Simulation summary

| Crystal | Symmetry | Functional | Spin contribution to the magnetization [T] |
|---|---|---|---|
| CrMn2Se6 | No. 12 | r2SCAN+SOC | 0.50 |
| IrFe4Hf | No. 216 | r2SCAN+SOC | 1.52 |
| α-GdB3O6 | - | r2SCAN+SOC | 0.83 |
| MnNa6O4 | No. 186 | r2SCAN+SOC | 0.39 |
| Al2Pd8Fe | No. 12 | r2SCAN+SOC | 0.28 |
| CuCo3Sc4 | No. 123 | r2SCAN+SOC | 0.11 |
| Pt8Fe2Mo | No. 12 | r2SCAN+SOC | 0.59 |
| Ga6Fe6Ti | No. 71 | r2SCAN+SOC | 0.90 |
| ZrTi2Se4 | C2/m | r2SCAN+SOC | 0.14 |
| Co5Ni2Ga | Amm2 | r2SCAN+SOC | 1.29 |
| Fe8Si | No. 139 | r2SCAN+SOC | 2.29 |
| LaBi3Mn4O12 | Pm | r2SCAN+SOC | 0.76 |
| Fe7Ge4 | No. 187 | r2SCAN+SOC | 1.32 |
| Pd6CoV2 | No. 69 | r2SCAN+SOC | 0.13 |
| FeSi-type CrSi | - | r2SCAN+SOC | 0.28 |
| YCu3O2(SeO3)2Cl | Pmmn | r2SCAN+SOC | 0.17 |
| Au2Pd5Ni | No. 55 | r2SCAN+SOC | 0.19 |
| Hf2CrMg3N6 | No. 12 | r2SCAN+SOC | 0.18 |
| Hf3Mn2Co7 | R-3m | r2SCAN+SOC | 1.03 |
| Zn2FeMn | No. 99 | r2SCAN+SOC | 1.38 |
| Ti3Mn3S8 | No. 166 | r2SCAN+SOC | 0.13 |
| RuMnZrHf | No. 99 | r2SCAN+SOC | 0.32 |
| ThCr2Si2-type KNi2Se2 | I4/mmm | r2SCAN+SOC | 0.27 |
| Ni15Mn4Zr | No. 123 | r2SCAN+SOC | 1.11 |
| Ta2NbFe8Al | P3m1 | r2SCAN+SOC | 1.17 |
| O3-VNaS2 | No. 166 | r2SCAN+SOC | 0.32 |
| Al2CoMn | No. 123 | r2SCAN+SOC | 0.60 |
| NbCo2Ni | R-3m | r2SCAN+SOC | 0.24 |
| Al2Rh4FeMg | No. 123 | r2SCAN+SOC | 0.48 |
| FeMnTi4 | No. 123 | r2SCAN+SOC | 0.29 |
| ZnNi4Fe3 | No. 47 | r2SCAN+SOC | 1.43 |
| RuFe4Ta | No. 216 | r2SCAN+SOC | 1.64 |